[PBEsol] ClI5In2KY (P1, no. 1): unit cell volume = 422.1 Å³, number of atoms in the cell = 10
[PBE] B2Cu2S3 (C2/m, no. 12): unit cell volume (28 atoms) = 410.5 Å³
[PBEsol] Ta2Nb2CrN5 (C2/m): unit cell volume (Z = 2) = 203.7 Å³
[r2SCAN+rVV10] AgAs15 (P-1): unit cell volume (32 atoms) = 774.7 Å³
[PBEsol] BiCu2SbSr2 (P-4m2, no. 115): unit cell volume = 306.8 Å³, number of atoms in the cell = 12
[PET-OMat-S (machine-learned potential)] HfMoN2 (P-6m2, no. 187): unit cell volume = 42.99 Å³, number of formula units Z = 1, volume per atom = 10.75 Å³
[MACE-MPA-0 (machine-learned potential)] Al6MoNb (P-6m2, no. 187): unit cell volume = 122.2 Å³, number of atoms in the cell = 8
[PBEsol] CN2Nb3 (P-3m1, no. 164): unit cell volume (Z = 1) = 64.05 Å³